compound, functional, stiffness coefficient c11 [GPa], stiffness coefficient c12 [GPa], stiffness coefficient c44 [GPa]
rock-salt calcium telluride, r2SCAN+rVV10, 96.4, 14.2, 20.8